Simulation summary

Formula, Space group, Method, Result
tetragonal Rh2MnSb, -, GGA-PBEsol, majority-spin plasma energy 4.0 eV; majority-spin electronic density of states N_↑(EF) 0.19 per eV per atom; majority-spin electron–phonon coupling constant λ 0.23; majority-spin transport electron-phonon coupling constant 0.28; spin-resolved plasma frequency (minority channel) 2.4 eV; N(EF) for minority spin 0.14 per eV per atom
hexagonal Ti4GeC3, P63/mmc, r²SCAN, ωp (E ∥ a) 3.9 eV; Drude plasma energy ħω_p in the c direction 3.7 eV
tetragonal W3Mo, P4/mmm, r²SCAN, plasma energy ħω_p 7.5 eV; rms electron speed at EF 0.90 ×10⁶ m/s; Fermi-level density of states g(EF) summed over spin 0.42 per eV per atom; electron–phonon coupling constant λ 0.30; electron–phonon transport coupling constant λtr 0.29; phonon energy ħω where cumulative λtr(ω) reaches λtr/2 21 meV
cubic BiNiSe, P213, PBEsol + SOC, plasma energy ħω_p 2.8 eV; rms electron speed at EF 0.32 ×10⁶ m/s; Fermi-level density of states g(EF) summed over spin 0.58 per eV per atom; electron–phonon coupling constant λ 0.32; electron–phonon transport coupling constant λtr 0.31; phonon energy ħω where cumulative λtr(ω) reaches λtr/2 15 meV
tetragonal YCuSb2, P4/nmm, PBEsol + SOC, ωp (E ∥ a) 5.7 eV; Drude plasma energy ħω_p in the c direction 2.8 eV
tetragonal TiPdPtAu, I-4m2, r²SCAN, ωp (E ∥ a) 3.8 eV; Drude plasma energy ħω_p in the c direction 4.9 eV
Mg2PdIn, P4/mmm, r²SCAN, plasma energy ħω_p 7.1 eV; rms electron speed at EF 1.22 ×10⁶ m/s; ω_log 12 meV; ħω̄_2 16 meV; λ⟨ω²⟩ 69 meV²; λ-weighted median phonon energy 11 meV
Ta4NbW, P4/mmm, r²SCAN, plasma energy ħω_p 7.2 eV; rms electron speed at EF 0.58 ×10⁶ m/s; Fermi-level density of states g(EF) summed over spin 1.04 per eV per atom; electron–phonon coupling constant λ 0.78; electron–phonon transport coupling constant λtr 0.72; phonon energy ħω where cumulative λtr(ω) reaches λtr/2 15 meV
Li5Tl2, R-3m, r²SCAN, plasma energy ħω_p 5.8 eV; rms electron speed at EF 0.85 ×10⁶ m/s; ω_log 9.8 meV; ħω̄_2 20 meV; λ⟨ω²⟩ 240 meV²; λ-weighted median phonon energy 5.9 meV
hexagonal La5Sb3Br, P63/mcm, PBEsol + SOC, plasma energy ħω_p 2.3 eV; rms electron speed at EF 0.33 ×10⁶ m/s; ω_log 11 meV; ħω̄_2 12 meV; λ⟨ω²⟩ 39 meV²; λ-weighted median phonon energy 12 meV
Ta2AlC MAX phase, P63/mmc, r²SCAN, plasma energy ħω_p 5.0 eV; rms electron speed at EF 0.67 ×10⁶ m/s; ω_log 22 meV; ħω̄_2 37 meV; λ⟨ω²⟩ 430 meV²; λ-weighted median phonon energy 18 meV
tetragonal FePt2, I4/mmm, GGA-PBEsol, majority-spin plasma energy 5.3 eV; majority-spin electronic density of states N_↑(EF) 0.22 per eV per atom; majority-spin electron–phonon coupling constant λ 0.14; majority-spin transport electron-phonon coupling constant 0.13; spin-resolved plasma frequency (minority channel) 4.4 eV; N(EF) for minority spin 0.44 per eV per atom